DFT results

rhodium arsenide RhAs₂ [#14], arsenic-site silicon, on the 4e position, fractional coordinates 0.16, 0.13, 0.82 by r²SCAN with HSE06 band edges → trap level Et − Ev (0/−) 0.01 eV, trap depth Ec − Et (0/−) 0.72 eV